W5Cr (space group Cmmm) by DFT (r2SCAN) -> bare conduction-electron plasma energy Ep 5.83 eV, minimum principal-axis bare plasma energy ħω_p,min 5.70 eV, lowest plasmon energy 10.65 eV, absorptance averaged over the solar spectrum in the opaque limit 37 %, visible transmittance T_vis at a film thickness of 10 nm 17 %, width of the photon-energy range with hyperbolic dispersion 0.00 eV
HfZr2C3 (space group C2/m) by DFT (r2SCAN) -> bare conduction-electron plasma energy Ep 3.37 eV, lowest plasmon energy 16.25 eV, absorptance averaged over the solar spectrum in the opaque limit 52 %, visible transmittance T_vis at a film thickness of 10 nm 32 %, width of the photon-energy range with hyperbolic dispersion 0.00 eV, average interband contribution to Im(ε) in the 800–2500 nm range 25
Ag2CuSnS4 (space group I-4) by DFT (r2SCAN) -> bare conduction-electron plasma energy Ep 2.47 eV, lowest plasmon energy 1.29 eV, transparency bandwidth above the plasmon resonance 0.00 eV, absorptance averaged over the solar spectrum in the opaque limit 73 %, visible transmittance T_vis at a film thickness of 10 nm 70 %, width of the photon-energy range with hyperbolic dispersion 0.00 eV
Sr2Ir4Ge3Sb (space group P-4m2) by DFT (r2SCAN) -> bare conduction-electron plasma energy Ep 3.56 eV, minimum principal-axis bare plasma energy ħω_p,min 2.02 eV, lowest plasmon energy 14.96 eV, plasmonic FOM (−Re ε/Im ε) at 633 nm 0.37, absorptance averaged over the solar spectrum in the opaque limit 43 %, visible transmittance T_vis at a film thickness of 10 nm 33 %